Computed values

Q: What does DFT (r2SCAN) give for K2SrNb6Cl18 in R-3 (at 300 K)?
A: The median mean free path of heat-carrying phonons is 23 nm, the v_median of heat-carrying phonons is 1.9 km/s and the median lifetime of the phonons responsible for heat conduction is 11 ps.

Q: What does DFT (r2SCAN) give for MgGa2TeO6 in C2/c (at 600 K)?
A: The median mean free path of heat-carrying phonons is 21 nm, the v_median of heat-carrying phonons is 2.9 km/s and the median lifetime of the phonons responsible for heat conduction is 6.2 ps.

Task: estimate the DFT (r2SCAN) result for Ce4N2Se3 in C2/c (at 300 K).
Answer: median mean free path of heat-carrying phonons 27 nm, v_median of heat-carrying phonons 2.1 km/s and median lifetime of the phonons responsible for heat conduction 11 ps

Task: estimate the r²SCAN+rVV10 result for NiIn2Se4 in P1 (at 600 K).
Answer: median mean free path of heat-carrying phonons 15 nm, v_median of heat-carrying phonons 1.9 km/s and median lifetime of the phonons responsible for heat conduction 7.1 ps

Task: estimate the DFT (r2SCAN) result for monoclinic CoGe (at 600 K).
Answer: median mean free path of heat-carrying phonons 10 nm, v_median of heat-carrying phonons 2.8 km/s and median lifetime of the phonons responsible for heat conduction 2.7 ps

Q: What does r²SCAN+U give for Ca5CoO6 in C2/m (at 300 K)?
A: The median mean free path of heat-carrying phonons is 22 nm, the v_median of heat-carrying phonons is 4.2 km/s and the median lifetime of the phonons responsible for heat conduction is 4.4 ps.

Task: estimate the r²SCAN+rVV10 result for AgIn3Sb2Te2 in P-4m2 (at 300 K).
Answer: median mean free path of heat-carrying phonons 33 nm, v_median of heat-carrying phonons 1.5 km/s and median lifetime of the phonons responsible for heat conduction 24 ps

Task: estimate the DFT (r2SCAN) result for kyanite-type Al2GeO5 (at 300 K).
Answer: median mean free path of heat-carrying phonons 130 nm, v_median of heat-carrying phonons 5.0 km/s and median lifetime of the phonons responsible for heat conduction 25 ps

Q: What does DFT (r2SCAN) give for β-AlF3 (at 300 K)?
A: The median mean free path of heat-carrying phonons is 9.7 nm, the v_median of heat-carrying phonons is 3.3 km/s and the median lifetime of the phonons responsible for heat conduction is 3.7 ps.

Q: What does DFT (r2SCAN) give for Na2BeGeO4 in P21/c (at 600 K)?
A: The median mean free path of heat-carrying phonons is 10 nm, the v_median of heat-carrying phonons is 3.4 km/s and the median lifetime of the phonons responsible for heat conduction is 2.8 ps.

Q: What does DFT (r2SCAN) give for ScFe2Si2 in Pbcm (at 300 K)?
A: The median mean free path of heat-carrying phonons is 42 nm, the v_median of heat-carrying phonons is 4.0 km/s and the median lifetime of the phonons responsible for heat conduction is 9.5 ps.

Task: estimate the r²SCAN+rVV10 result for CsNdHgSe3 in Cmcm (at 300 K).
Answer: median mean free path of heat-carrying phonons 11 nm, v_median of heat-carrying phonons 1.4 km/s and median lifetime of the phonons responsible for heat conduction 9.1 ps

Task: estimate the r²SCAN+rVV10 result for ordered Mg0.5Hg0.5Se in P3m1 (at 300 K).
Answer: median mean free path of heat-carrying phonons 11 nm, v_median of heat-carrying phonons 1.9 km/s and median lifetime of the phonons responsible for heat conduction 4.9 ps

Q: What does DFT (r2SCAN) give for LaGaTeO6 in P-31c (at 300 K)?
A: The median mean free path of heat-carrying phonons is 26 nm, the v_median of heat-carrying phonons is 2.9 km/s and the median lifetime of the phonons responsible for heat conduction is 9.2 ps.

Q: What does DFT (r2SCAN) give for ordered BaW0.5Mo0.5O4 in I-4 (at 600 K)?
A: The median mean free path of heat-carrying phonons is 9.0 nm, the v_median of heat-carrying phonons is 2.0 km/s and the median lifetime of the phonons responsible for heat conduction is 3.6 ps.

Task: estimate the r²SCAN+U result for Al2V2O7 in C2/c (at 600 K).
Answer: median mean free path of heat-carrying phonons 2.7 nm, v_median of heat-carrying phonons 3.0 km/s and median lifetime of the phonons responsible for heat conduction 0.94 ps

Q: What does r²SCAN+rVV10 give for BaGa2Te4 in P4/nbm (at 300 K)?
A: The median mean free path of heat-carrying phonons is 37 nm, the v_median of heat-carrying phonons is 1.5 km/s and the median lifetime of the phonons responsible for heat conduction is 23 ps.

Q: What does DFT (r2SCAN) give for La2MgO2Se2 in P-4m2 (at 300 K)?
A: The median mean free path of heat-carrying phonons is 20 nm, the v_median of heat-carrying phonons is 2.2 km/s and the median lifetime of the phonons responsible for heat conduction is 9.9 ps.

Task: estimate the DFT (r2SCAN) result for ordered ZnTe0.2Se0.8 in R3m (at 300 K).
Answer: median mean free path of heat-carrying phonons 110 nm, v_median of heat-carrying phonons 2.2 km/s and median lifetime of the phonons responsible for heat conduction 46 ps

Q: What does DFT (r2SCAN) give for MgTiIr2 in Fm-3m (at 600 K)?
A: The median mean free path of heat-carrying phonons is 64 nm, the v_median of heat-carrying phonons is 2.7 km/s and the median lifetime of the phonons responsible for heat conduction is 24 ps.

Q: What does DFT (r2SCAN) give for Na3GaS3 in P21/c (at 300 K)?
A: The median mean free path of heat-carrying phonons is 8.1 nm, the v_median of heat-carrying phonons is 2.2 km/s and the median lifetime of the phonons responsible for heat conduction is 3.2 ps.

Task: estimate the DFT (r2SCAN) result for SrLaCuGaO5 in Cm (at 300 K).
Answer: median mean free path of heat-carrying phonons 19 nm, v_median of heat-carrying phonons 2.8 km/s and median lifetime of the phonons responsible for heat conduction 6.4 ps

Task: estimate the DFT (r2SCAN) result for MgSc2SnO6 in R3 (at 600 K).
Answer: median mean free path of heat-carrying phonons 35 nm, v_median of heat-carrying phonons 4.0 km/s and median lifetime of the phonons responsible for heat conduction 6.4 ps

Q: What does DFT (r2SCAN) give for A15 V3Co (at 600 K)?
A: The median mean free path of heat-carrying phonons is 32 nm, the v_median of heat-carrying phonons is 2.4 km/s and the median lifetime of the phonons responsible for heat conduction is 14 ps.

Q: What does DFT (r2SCAN) give for La3AgSiS7 in P63 (at 300 K)?
A: The median mean free path of heat-carrying phonons is 34 nm, the v_median of heat-carrying phonons is 2.3 km/s and the median lifetime of the phonons responsible for heat conduction is 16 ps.

Q: What does DFT (r2SCAN) give for SrCaFe2As2F2 in P4mm (at 600 K)?
A: The median mean free path of heat-carrying phonons is 11 nm, the v_median of heat-carrying phonons is 2.5 km/s and the median lifetime of the phonons responsible for heat conduction is 4.1 ps.

Q: What does r²SCAN+rVV10 give for EuI2 in Pbca (at 300 K)?
A: The median mean free path of heat-carrying phonons is 12 nm, the v_median of heat-carrying phonons is 1.2 km/s and the median lifetime of the phonons responsible for heat conduction is 9.2 ps.

Q: What does r²SCAN+rVV10 give for AuInSe2 in P42/m (at 300 K)?
A: The median mean free path of heat-carrying phonons is 9.9 nm, the v_median of heat-carrying phonons is 1.4 km/s and the median lifetime of the phonons responsible for heat conduction is 8.0 ps.

Task: estimate the DFT (r2SCAN) result for CaSi2B2O8 in Pnma (at 600 K).
Answer: median mean free path of heat-carrying phonons 16 nm, v_median of heat-carrying phonons 4.2 km/s and median lifetime of the phonons responsible for heat conduction 3.8 ps

Q: What does DFT (r2SCAN) give for Nb3Sb2Te5 in I-43m (at 300 K)?
A: The median mean free path of heat-carrying phonons is 120 nm, the v_median of heat-carrying phonons is 2.7 km/s and the median lifetime of the phonons responsible for heat conduction is 34 ps.

Task: estimate the r²SCAN+U result for MgNi2F6 in P-31m (at 600 K).
Answer: median mean free path of heat-carrying phonons 9.0 nm, v_median of heat-carrying phonons 2.9 km/s and median lifetime of the phonons responsible for heat conduction 2.7 ps

Task: estimate the r²SCAN+rVV10 result for VW3Se8 in P-6m2 (at 300 K).
Answer: median mean free path of heat-carrying phonons 130 nm, v_median of heat-carrying phonons 2.6 km/s and median lifetime of the phonons responsible for heat conduction 43 ps